Simulation summary

According to DFT (r2SCAN), tetragonal La-Fe-Au compound La$_{5}$Fe$_{2}$Au (space group No. 140) has a formation enthalpy of -0.1 eV/atom. At the r2SCAN+rVV10 level, monoclinic rubidium protactinium chloride (RbPaCl$_{5}$) (space group No. 15) shows a formation enthalpy of -2.3 eV/atom.